Within PBEsol, monoclinic NbSi3C4 [Cm, #8] is found to have a cell volume of 180.2 Å³, a number of atoms in the cell of 16 and a volume per atom of 11.26 Å³.
Within r2SCAN, orthorhombic Ca2Ga2O5 [Ima2, #46] is found to have a unit cell volume (36 atoms) of 434.5 Å³ and a volume per atom of 12.07 Å³.